DFT results

Calculations on Hf6C5N (space group P-3m1) with SevenNet-0 (machine-learned potential) yield a conventional cell volume of 149.0 Å³, a number of formula units Z of 1 and a volume per atom of 12.42 Å³.
With r2SCAN, we obtain for RhCu6Zn (space group P-6m2) a conventional cell volume of 96.32 Å³ and a number of formula units Z of 1.
Calculations on Ra2Fe2OS2F2 (space group I4/mmm) with r2SCAN yield a unit cell volume of 342.4 Å³ and a number of formula units Z of 2.
With HSE06+D3, we obtain for In2Al2Ga2Te5Se (space group Cm) a unit cell volume of 767.8 Å³ and a number of atoms in the cell of 24.
With PBE+D3(BJ), we obtain for W2S3Te (space group P3m1) a volume of the conventional unit cell of 113.4 Å³, a number of formula units Z of 1 and a volume per atom of 18.90 Å³.
Calculations on Tl4C2Se5S (space group P1) with PET-OMat-S (machine-learned potential) (remark: doubtful: it relaxed to a cell whose proportions differ from the given one's by over 8%) yield a unit cell volume of 370.1 Å³ and a number of formula units Z of 1.
With r2SCAN, we obtain for CaSnN2 (space group Pna21) a volume of the conventional unit cell (Z = 4) of 263.8 Å³.
Calculations on rhombohedral perovskite BiAlO3 with TM yield a unit cell volume (hexagonal axes) of 328.9 Å³ and a number of atoms in the cell of 30.
Calculations on KIrAs (space group P4/nmm) with r2SCAN yield a unit cell volume of 172.1 Å³ and a number of atoms in the cell of 6.
Calculations on Ta3Ge2Si4 (space group C2) with PBE yield a cell volume of 274.2 Å³ and a number of atoms in the cell of 18.
Calculations on ThRhSb (space group P63mc) with r2SCAN yield a cell volume V of 142.6 Å³, a number of formula units Z of 2 and a volume per atom of 23.76 Å³.
Calculations on HfWO5 (space group Pmn21) with PET-MAD-S 1.6 (machine-learned potential) yield a volume of the conventional unit cell (14 atoms) of 199.2 Å³.